First-principles data

α-VO(TeO3) (P21/c), (001) surface, ending in O over OTe by r²SCAN+U → sphere-integrated magnetic moment of the topmost vanadium atoms 0.70 μ_B